Simulation summary

triclinic AgTa2F12 [P-1, #2]
functional: r2SCAN+rVV10
isochoric molar heat capacity at 50 K: 90 J/(mol K)
isochoric molar heat capacity at 100 K: 176 J/(mol K)
isochoric molar heat capacity at 200 K: 264 J/(mol K)
isochoric molar heat capacity at 298 K: 308 J/(mol K)
isochoric molar heat capacity at 600 K: 352 J/(mol K)
isochoric molar heat capacity at 1000 K: 366 J/(mol K)